At the r²SCAN+U+rVV10 level, VYRbCl6 [P-31c] shows an occupied Cl 3p band centre relative to the VBM of -3.47 eV. At the r²SCAN+rVV10 level, Zn2TlRbCl6 [C2/c] shows an occupied Zn 3d band centre relative to the VBM of -5.01 eV, a chlorine 3p occupation number per atom of 5.6 and an occupied Cl 3p band centre relative to the VBM of -1.45 eV. According to r²SCAN+rVV10, ZrGeTe3 [Pnma] has an occupied Te 5s band centre relative to the VBM of -11.24 eV, a tellurium 5p occupation number per atom of 4.3 and an occupied Te 5p band centre relative to the VBM of -2.78 eV. According to r²SCAN+rVV10, PuK2S3 [C2/m] has an occupied S 3p band centre relative to the VBM of -1.67 eV. At the r²SCAN+rVV10 level, K2MnZr2S6 [C2/m] shows an occupied S 3p band centre relative to the VBM of -2.63 eV. According to r²SCAN+U, VNb3TlCl11 [Pnma] has an occupied V 3d band centre relative to the VBM of -1.56 eV, a chlorine 3p occupation number per atom of 5.3 and an occupied Cl 3p band centre relative to the VBM of -4.67 eV. At the r²SCAN+rVV10 level, NaAg2SbCl6 [R3] shows an occupied Cl 3p band centre relative to the VBM of -2.75 eV. At the r²SCAN+rVV10 level, ZrLiRbTe3 [P21/m] shows an occupied Te 5p band centre relative to the VBM of -2.04 eV. According to r²SCAN+rVV10, Sb4Se3S3 [P21/m] has an occupied S 3p band centre relative to the VBM of -2.72 eV. At the r²SCAN+rVV10 level, In2Zn2S5 [R3m] shows an occupied S 3p band centre relative to the VBM of -3.49 eV. At the r²SCAN+rVV10 level, Ba4SiSb4 [P42/nmc] shows an occupied Sb 5p band centre relative to the VBM of -1.48 eV. According to r²SCAN+rVV10, SnCa3Te4 [Cmmm] has an occupied Te 5p band centre relative to the VBM of -1.92 eV. At the r²SCAN+rVV10 level, BaIn2SnBr6 [R3] shows an occupied Sn 5s band centre relative to the VBM of -5.24 eV, a tin 5p occupation number per atom of 1.4, a bromine 4p occupation number per atom of 5.5 and an occupied Br 4p band centre relative to the VBM of -2.27 eV. According to r²SCAN+rVV10, CaLaCuTeS2 [Cmcm] has an occupied Te 5s band centre relative to the VBM of -10.99 eV, a tellurium 5p occupation number per atom of 4.9, an occupied Te 5p band centre relative to the VBM of -2.53 eV, a sulfur 3p occupation number per atom of 4.9 and an occupied S 3p band centre relative to the VBM of -3.09 eV. At the r²SCAN+rVV10 level, TiKPSe5 [C2/m] shows an occupied Se 4p band centre relative to the VBM of -2.10 eV. According to r²SCAN+rVV10, Rb2GeTeSeS [C2/m] has an occupied Te 5s band centre relative to the VBM of -9.74 eV, a tellurium 5p occupation number per atom of 4.7, an occupied Te 5p band centre relative to the VBM of -0.96 eV, a selenium 4p occupation number per atom of 4.9, an occupied Se 4p band centre relative to the VBM of -1.40 eV and a sulfur 3p occupation number per atom of 4.7. At the r²SCAN+rVV10 level, AgHoBaSe3 [Cmcm] shows an occupied Se 4p band centre relative to the VBM of -2.31 eV. At the r²SCAN+rVV10 level, cesium arsenic bromide [P-3m1] shows an occupied Br 4p band centre relative to the VBM of -1.85 eV. According to r²SCAN+U+rVV10, MnTl2Br5 [Cm] has an occupied Br 4p band centre relative to the VBM of -1.95 eV. According to r²SCAN+rVV10, SnCs4Cl6 [R-3c] has an occupied Cl 3p band centre relative to the VBM of -2.16 eV. At the r²SCAN+rVV10 level, Tl6I5Br [C2/m] shows an occupied Br 4p band centre relative to the VBM of -2.21 eV. At the r²SCAN+rVV10 level, Ag2InGaTe4 [I-4] shows an occupied Ga 4s band centre relative to the VBM of -7.32 eV, a gallium 4p occupation number per atom of 1.9, a tellurium 5s occupation number per atom of 1.7, an occupied Te 5s band centre relative to the VBM of -11.36 eV, a tellurium 5p occupation number per atom of 4.5 and an occupied Te 5p band centre relative to the VBM of -2.71 eV. According to r²SCAN+rVV10, Ga2CuAsTe2 [I-4m2] has an occupied As 4s band centre relative to the VBM of -11.69 eV, an arsenic 4p occupation number per atom of 3.6, an occupied As 4p band centre relative to the VBM of -3.82 eV, a tellurium 5s occupation number per atom of 1.7, an occupied Te 5s band centre relative to the VBM of -11.92 eV and a tellurium 5p occupation number per atom of 4.4. According to r²SCAN+rVV10, In2TlK3I6 [C2/m] has an occupied In 5s band centre relative to the VBM of -2.55 eV, an indium 5p occupation number per atom of 0.9, an iodine 5p occupation number per atom of 5.5 and an occupied I 5p band centre relative to the VBM of -1.77 eV.